Calculated properties

When monoclinic silicon monoarsenide (600 K) is calculated with r²SCAN+rVV10, the lattice contribution to the thermal conductivity is 12 W/mK, the isotope-pure lattice thermal conductivity (LTC) is 12 W/mK, the κL at 100 nm grain size is 6.3 W/mK, the phononic thermal diffusivity is 6.7 mm²/s, the isochoric heat capacity per unit volume is 1.74 MJ/(m³ K) and the heat-capacity-weighted anharmonic linewidth (% of frequency) is 0.87.